Q: What does N12 give for Ge2SSeTe2 (Imm2)?
A: The conventional cell volume is 288.1 Å³ and the number of formula units Z is 2.

Task: estimate the hybrid DFT (HSE06) result for BaAu2SnSe4 (I222).
Answer: volume of the conventional unit cell (16 atoms) 483.2 Å³

Q: What does RPBE give for alpha-Cd3P2 (P4_2/nmc)?
A: The conventional cell volume (40 atoms) is 1018 Å³.

Q: What does DFT (r2SCAN) give for URuAl5 (P4/mmm) (remark: not the ground state; doubtful)?
A: The volume of the unit cell is 127.0 Å³ and the number of formula units Z is 1.

Q: What does DFT (PBE) give for Mn5Au4Si6 (Immm)?
A: The unit-cell volume (30 atoms) is 440.4 Å³ and the volume per atom is 14.68 Å³.

Task: estimate the DFT (r2SCAN) result for VCrIr2 (P4/mmm).
Answer: unit cell volume 54.44 Å³, number of atoms in the cell 4 and volume per atom 13.61 Å³

Q: What does r²SCAN+U give for CoAlCrO4 (Imma)?
A: The cell volume V (Z = 4) is 278.6 Å³.

Q: What does DFT (r2SCAN) give for FeIr (I41/amd)?
A: The conventional cell volume (Z = 4) is 105.8 Å³ and the volume per atom is 13.23 Å³.

Task: estimate the hybrid DFT (HSE06) result for SrAgGe3 (Fmm2).
Answer: unit-cell volume (20 atoms) 441.3 Å³ and volume per atom 22.06 Å³

Task: estimate the EAM (force field) result for PtPd6Ag (P4/mmm).
Answer: cell volume (8 atoms) 119.2 Å³

Task: estimate the PET-OMat-S+D3(BJ) (machine-learned potential) result for BeCdSe2 (P-4m2).
Answer: unit cell volume (4 atoms) 88.20 Å³ and volume per atom 22.05 Å³

Q: What does rVV10 give for Ge2SbScTe5 (P3m1)?
A: The unit cell volume is 271.2 Å³ and the number of formula units Z is 1.

Task: estimate the DFT (PBEsol) result for ZrCrN2 (P4/mmm).
Answer: cell volume V (Z = 1) 42.19 Å³

Q: What does DFT (r2SCAN) give for Ti5VCrBi (Pmm2)?
A: The cell volume V is 138.5 Å³ and the number of atoms in the cell is 8.

Task: estimate the r²SCAN+D3(BJ)+SOC result for Hf2SnS6 (P-3m1).
Answer: unit cell volume 202.9 Å³ and number of atoms in the cell 9

Q: What does DFT (PBEsol) give for Ni8IrAl8Si2 (R-3m)?
A: The cell volume (hexagonal axes, Z = 3) is 695.4 Å³ and the volume per atom is 12.20 Å³.

Task: estimate the DFT (PBE) result for Ta3NbC4 (P-6m2).
Answer: volume of the conventional unit cell 105.8 Å³ and number of formula units Z 1

Task: estimate the DFT (r2SCAN) result for Sc4Co2Ag (R-3m).
Answer: unit-cell volume (hexagonal axes, Z = 3) 386.2 Å³

Task: estimate the PET-OMat-S (machine-learned potential) result for ThSi2 (I4_1/amd).
Answer: volume of the conventional unit cell (12 atoms) 246.6 Å³

Q: What does DFT (PBE) give for TaWO4 (Cmmm)?
A: The unit cell volume is 139.7 Å³ and the number of formula units Z is 2.

Q: What does DFT (PBE) give for CoMnTe (F-43m)?
A: The cell volume V (Z = 4) is 201.2 Å³.

Q: What does r²SCAN+rVV10 give for ordered Nd2Te0.5Se2.5 (P2_1/m)?
A: The volume of the conventional unit cell is 548.0 Å³ and the number of atoms in the cell is 20.

Task: estimate the DFT (r2SCAN) result for Pt2SnSb (Pmmn).
Answer: unit cell volume (8 atoms) 164.5 Å³ and volume per atom 20.56 Å³

Task: estimate the hybrid DFT (HSE06) result for Cs2CdHf2O6 (I4/mmm).
Answer: volume of the unit cell 396.4 Å³, number of formula units Z 2 and volume per atom 18.02 Å³